{"compound": "rhombohedral Be₄BN₂", "space_group": "R3̄m, no. 166", "method": "DFT (r2SCAN)", "volume of the unit cell (hexagonal axes) [Å³]": 294.4, "number of atoms in the cell": 42, "volume per atom [Å³]": 7.010}
{"compound": "triclinic C₁₁H₁₁BrO₂", "space_group": "P1̄, no. 2", "method": "r²SCAN+rVV10", "volume of the unit cell [Å³]": 493.5, "number of formula units Z": 2}